Computed values

[r2SCAN+D4] AuBiOS (Cmme, orthorhombic), N_{O} defect, 25% N: density of states within about 0.4 eV of the Fermi level = 0.209 states/eV per atom
[r2SCAN+rVV10] hexagonal NbN(10-10) on top of FeSi(100) (remark: this method failed a lab check: work of separation): work of separation = 2.59 J/m²
[r²SCAN] shandite-type Co3InSnS2, (01-15) surface plane, a half-occupied layer of CoSn termination above S: work function = 4.6 eV
[r2SCAN+U] K2Ni(NO3)4 (Cc, monoclinic): energy above hull = 0.0 meV/atom, density = 2.42 g/cm³
[a hydrogen-like model (on r2SCAN's band mass)] BaNb2O4 (Pbcm, orthorhombic), H_{i} defect (remark: a hydrogen-like estimate): defect's acceptor level, above the valence-band top = 0.04 eV, defect's deepest level, from the nearer band edge = 0.04 eV
[AM05] BaZn4La (F-43m, cubic): density of states within about 0.2 eV of the Fermi level = 0.803 states/eV per atom
[HSE06] ordered Ga0.4Al0.6P0.8As0.2 (Imm2, orthorhombic), at 8 GPa (remark: without LO-TO splitting): highest zone-center phonon frequency = 508 cm⁻¹
[r2SCAN+rVV10] Zr5Si3(10-10) on top of rhombohedral MoS2(0001) (remark: this method failed a lab check: work of separation): work of separation = 1.92 J/m²
[r²SCAN] BiAu3O6 (C2/m, monoclinic), at 600 K: frequency below which heat is carried (50%) = 51 cm-1, frequency below which heat is carried (90%) = 292 cm-1
[r²SCAN] Rh2FeSi (I4/mmm, tetragonal): wavelength (dip in reflectance) = 650 nm, reflectance (dip in reflectance) = 48 %
[r2SCAN + SOC] SrGa2P2 (R-3m), electrons (remark: The undoped crystal's own electrons and holes change the coefficient by 10 μV/K or more up to 10¹⁹ per cm³ at 600 K and up to 10¹⁹ at 900 K, and the second set's often at heavier doping and lower temperature too. Those values hang on the gap, and on giving electrons and holes the same relaxation time. r2SCAN usually makes a gap too narrow. HSE06 gives these bands a gap of 0.56 eV): Seebeck coefficient at 300 K (doping 1e+18 per cm³) = -525 μV/K, Seebeck coefficient at 300 K (doping 1e+19 per cm³) = -331 μV/K, Seebeck coefficient at 300 K (doping 1e+20 per cm³) = -150 μV/K, Seebeck coefficient at 300 K (doping 1e+21 per cm³) = -40 μV/K
[r2SCAN+rVV10] MgGeO3 (P2_1/m, monoclinic), at 600 K: frequency below which heat is carried (50%) = 108 cm-1, frequency below which heat is carried (90%) = 284 cm-1
[r²SCAN] CuSbBO5 (C2/c, monoclinic): density = 5.50 g/cm³
[r2SCAN+rVV10] amorphous titanium niobium lead oxide (Nb/(Ti+Nb+Pb) = 0.2, Pb/(Ti+Nb+Pb) = 0.06) (remark: a learned potential made the glass; this method failed its lab check; its conductivities tend to be low): Allen-Feldman thermal conductivity at 300 K = 1.03 W/(m K), thermal diffusivity at 300 K = 0.408 mm²/s
[r²SCAN] ordered Mo2In0.5Ga0.5C (P-6m2, hexagonal): states at the Fermi level = 0.58 per eV per atom
[r²SCAN] Hg2Ru2O7 pyrochlore: field gradient Vzz (Ru) = -1.06 ×10²¹ V/m², quadrupole coupling size (Ru) = 11.8 MHz, highest NQR line (Ru) = 3.46 MHz
[r2SCAN with hybrid band edges] a-Hf0.9Nb0.1O2.05/4H-SiC (remark: a learned potential made the glass): hole barrier = 1.99 eV
[r2SCAN+rVV10] MgTi2O4 (Cmcm): density = 4.51 g/cm³, energy above competing phases = 51 meV/atom, cohesive energy = 6.42 eV/atom, states at Fermi level = 0.33 per eV per atom [experimental value: MgTi2O4 (spinel, Fd-3m): density 4.05 g/cm³ (pycnometry)]
[r²SCAN] Ba4Y2Cu5FeO14 (Cmmm, orthorhombic), (130) surface plane, a half-occupied layer of O termination above O, O, O, BaCu and YCu: work function = 5.0 eV
[PBEsol] MnCo3 (P6_3/mmc, hexagonal), -1% biaxial strain in the (0001) plane: strain normal to the (0001) plane = 0.584 %
[r²SCAN] ErGa2 (P6/mmm, hexagonal): nearest neighbours (Ga–Ga) = 2.40 Å, nearest neighbours (Er–Ga) = 3.14 Å
[r²SCAN] La2Ga3Sn3 (Pmmm, orthorhombic): unscreened plasma energy of free electrons = 5.49 eV, least unscreened plasma energy over polarisations = 4.44 eV, lowest plasmon = 13.45 eV, plasmonic quality −ε1/ε2 at 633 nm = 0.73, sunlight absorbed by an opaque piece = 28 %, daylight through a 10 nm film = 18 %
[r2SCAN+rVV10 with HSE06 band edges] film of NbB(010) on triclinic HfZrO4(001) [baddeleyite (001)] (remark: this method failed a lab check: a barrier's change between two metals on one substrate): electron barrier = 1.40 eV, hole barrier = 3.96 eV
[HSE12] SnGe3 (R-3m), +1% uniaxial strain along [11-20]: computed band gap = 0.0 eV
[r2SCAN+rVV10] amorphous Sn-Zn-O (cation ratio Sn:Zn = 65:35) (remark: a learned potential made the glass; this method failed its lab check; its conductivities tend to be low): Allen-Feldman thermal conductivity (100 K) = 0.447 W/(m K), Allen-Feldman thermal conductivity (150 K) = 0.594 W/(m K), Allen-Feldman thermal conductivity (200 K) = 0.696 W/(m K), Allen-Feldman thermal conductivity (250 K) = 0.767 W/(m K), Allen-Feldman thermal conductivity (400 K) = 0.879 W/(m K), Allen-Feldman thermal conductivity (500 K) = 0.913 W/(m K)
[r²SCAN] La2ScNiRh2Sn3 (Amm2, orthorhombic): plasma frequency = 2.99 eV, rms Fermi velocity = 3.46 ×10⁵ m/s, resistivity times mean free path = 21.4 ×10⁻¹⁶ Ω m², lowest plasma frequency = 2.47 eV, highest plasma frequency = 3.73 eV, resistivity times mean free path along best axis = 15.8 ×10⁻¹⁶ Ω m²
[r²SCAN] YMgGa3 (I-4m2, tetragonal): interband ε2 (0.5 eV) = 64, interband ε2 (0.75 eV) = 47, interband ε2 (1 eV) = 30, interband ε2 (1.25 eV) = 24, interband ε2 (1.5 eV) = 26, interband ε2 (2 eV) = 26
[r²SCAN] orthorhombic MgSnN2, self-trapped electron polaron (remark: no self-trapped carrier was found): trapping energy = 0.00 eV
[r²SCAN] CaTi4(PO4)6 (R-3, rhombohedral): electronic permittivity = 3.56, ionic permittivity = 10.9, refractive index = 1.89, birefringence = 0.009, reflectance below the gap = 0.094, electronic polarisability = 49.4 Å³ per formula unit
[r²SCAN] Zr5Ti4Ir4 (I4/m, tetragonal): interband ε2 (0.5 eV) = 88, interband ε2 (0.75 eV) = 62, interband ε2 (1 eV) = 43, interband ε2 (1.25 eV) = 31, interband ε2 (1.5 eV) = 23, interband ε2 (2 eV) = 21
[r²SCAN] Fe3Co3Si2 (Pmmm, orthorhombic): interband ε2 (0.5 eV) = 36, interband ε2 (0.75 eV) = 36, interband ε2 (1 eV) = 27, interband ε2 (1.25 eV) = 24, interband ε2 (1.5 eV) = 21, interband ε2 (2 eV) = 25
[r²SCAN] Au4ZrO4 (R-3m): formation energy = -0.9 eV per atom